According to r2SCAN meta-GGA, BaCuIn6 (P4/mmm) has a formation energy of -0.32 eV per atom.
At the r2SCAN meta-GGA level, CdIn$_{4}$Sb$_{4}$Se (R3m, no. 160) shows a formation energy of -0.33 eV per atom.